DFT results

compound	space group	system	theory	μe (best axis, full e–ph matrix elements) [cm²/Vs]	product of the electron mobility and the 3/2 power of the relative DOS effective mass [cm²/Vs]	electron transport relaxation time τe [fs]	n-type Seebeck coefficient magnitude predicted by that model for 10¹⁸ carriers/cm³ [uV/K]	acoustic phonon contribution to electron resistivity (to the nearest 5%) [%]	HSE06 electron DOS effective mass [m0]
cubic GeBr2Cl2	F-43m, cubic	carriers: electrons	PBEsol, with HSE06's band energies	73	19	18	340	25	0.42